First-principles data

Task: estimate the r2SCAN+D3(BJ) result for MgZnTe2 (#156).
Answer: unit cell volume 121.9 Å³ and number of formula units Z 1

Q: What does r2SCAN give for ScMg2Ge (#123)?
A: The unit cell volume is 77.44 Å³, the number of formula units Z is 1 and the volume per atom is 19.36 Å³.

Task: estimate the r2SCAN result for α-CuAlCl4.
Answer: unit cell volume (Z = 2) 295.7 Å³

Task: estimate the r2SCAN result for K4Nb2Mo3O16 (#42).
Answer: unit cell volume (Z = 4) 1302 Å³ and volume per atom 13.02 Å³

Q: What does HSE06 give for Li4NbO5 (#2)?
A: The unit cell volume is 187.4 Å³ and the number of atoms in the cell is 20.

Task: estimate the r2SCAN+U result for RbNiCr2O8 (#147).
Answer: unit cell volume 175.0 Å³ and number of atoms in the cell 12

Q: What does r2SCAN+rVV10 give for KBrO3 (#160)?
A: The unit cell volume (hexagonal axes, 15 atoms) is 242.9 Å³ and the volume per atom is 16.19 Å³.

Q: What does r2SCAN give for Mg2HfZrN4 (P2/m)?
A: The unit cell volume is 90.71 Å³ and the number of formula units Z is 1.

Q: What does rev-vdW-DF2 give for ordered Hf0.5Ti0.5Se2 (#10)?
A: The unit cell volume (6 atoms) is 138.5 Å³.

Q: What does EAM (force field) give for NiCuAl (P3m1) (remark: doubtful: it relaxed to a cell whose proportions differ from the given one's by over 8%)?
A: The unit cell volume is 39.30 Å³ and the number of atoms in the cell is 3.

Task: estimate the r2SCAN result for Lu2SiSe (#166).
Answer: unit cell volume (hexagonal axes) 276.4 Å³ and number of formula units Z 3

Task: estimate the r2SCAN result for α-MnS (#225).
Answer: unit cell volume 138.0 Å³, number of formula units Z 4 and volume per atom 17.25 Å³

Task: estimate the r2SCAN+rVV10 result for MoTlOCl4 (#5).
Answer: unit cell volume (14 atoms) 328.2 Å³

Q: What does r2SCAN give for RbCu2PaS4 (#40)?
A: The unit cell volume is 865.6 Å³, the number of atoms in the cell is 32 and the volume per atom is 27.05 Å³.

Q: What does PBEsol give for FePd3Au (#15)?
A: The unit cell volume (20 atoms) is 291.6 Å³.

Task: estimate the PBE+D3 result for Mg3Sb2 (#224).
Answer: unit cell volume 286.5 Å³ and number of formula units Z 2